First-principles data

Compound & Space group & Theory & Remark & Result \\
\hline
Mg1 O4 Sr1 Ti1 & I$\bar{4}$ & r2SCANh & - & net magnetic moment 0.00 μB/formula unit \\
Ag4ICl8 & C2/m & r2SCAN+rVV10 & - & magnetic moment per formula unit 0.00 μB \\
B2 Ca1 Ir3 & P6/mmm & GGA-PBE & - & total spin moment 0.00 μB per formula unit \\
CuAl2Hf2N5 & R-3m & r²SCAN & - & total magnetic moment 0.00 μB per formula unit \\
Cu3 Mn1 O4 & Cmmm & GGA-PBEsol & another spin order may be lower & net magnetic moment 0.78 μB per formula unit \\
Pb3 Sn1 & P$\bar{4}$m2 & r2SCAN+rVV10 & - & net magnetic moment per f.u. 0.00 Bohr magnetons \\
B2 Fe1 Ni1 & Imma & r2SCAN+rVV10 & another spin order may be lower & net magnetic moment per f.u. 0.95 Bohr magnetons \\
Li2Hg3 & P4/mbm & r²SCAN & - & net magnetic moment 0.00 μB/formula unit \\
Cu2 F8 Ga1 Sr1 & P$\bar{1}$ & r2SCAN+U & - & total spin moment 1.00 μB per formula unit \\
Er1 Sr1 Zn4 & P6/mmm & r²SCAN & 4f moments left out & total magnetic moment per formula unit 0.00 μB \\
AmCl3 & P63/m & LDA+U & - & net magnetic moment 6.0 μB/formula unit \\
D03 Fe$_{3}$Ga & Fm$\bar{3}$m & vdW-DF-C09 & - & magnetic moment 5.91 μB per formula unit \\
Fe1 O4 Rb1 Ti1 & Imm2 & r²SCAN & - & total spin moment 0.00 μB per formula unit \\
Eu1 Fe10 Os2 & Immm & PBE+U & another spin order may be lower & total spin moment per formula unit 14.34 μB \\
Ba1 O6 Ru2 Sr1 & Imm2 & optB88-vdW & another spin order may be lower & magnetic moment per formula unit 2.99 μB \\
Ba3 F2 Se2 & I2$_{1}$3 & r2SCAN+rVV10 & - & magnetic moment 0.00 μB per formula unit \\
K2B11C & P4mm & r²SCAN & - & net magnetic moment 0.00 μB/formula unit \\
Fe1 Ir1 Ni6 & P4/mmm & HSE06 & another spin order may be lower & net magnetic moment 9.83 μB per formula unit \\
Co2 Fe1 Sc1 & Fm$\bar{3}$m & r²SCAN & - & net moment per formula unit 5.05 μB \\
CaY2Ni & P4/mmm & r²SCAN & - & magnetic moment 0.00 μB per formula unit \\
Na1 Sb1 & P2$_{1}$2$_{1}$2$_{1}$ & HSE06 & - & net magnetic moment 0.00 μB per formula unit \\
Bi2Se2S & Pnma & r²SCAN & - & magnetic moment 0.00 μB per formula unit \\
Ir4 Mn5 Pd1 & P4/mmm & GGA-PBE & - & total magnetic moment 0.00 μB/formula unit \\
In1 Pt2 Sr2 & C2/c & r2SCAN+rVV10 & - & total spin moment 0.00 μB/formula unit \\
Ba2 Ca1 O6 Ru1 & I4/m & LDA & not the ground state & magnetic moment per formula unit 1.60 μB \\
C14 Cu$_{2}$Cd & - & r²SCAN & - & total spin moment 0.00 μB per formula unit \\
Co1 Cr1 P1 & Pnma & HSE06 & - & net moment 3.95 μB/formula unit \\
La2 N1 P1 Se4 & Cmme & r2SCAN+rVV10 & the magnetic order is undecided & total spin moment 0.2 μB per formula unit \\
Al3 Ni1 Rh4 & P4/mmm & r²SCAN & - & total magnetic moment 1.79 μB/formula unit \\
Hf3Os4Sn & P4/mmm & r²SCAN & - & magnetic moment 0.00 μB per formula unit \\
Sb2 U1 & Pnma & HSE06 & another spin order may be lower & net magnetic moment 2.08 μB per formula unit \\
As1 Li1 O8 Sb2 & Cmmm & r2SCAN+rVV10 & - & net magnetic moment 0.00 μB per formula unit \\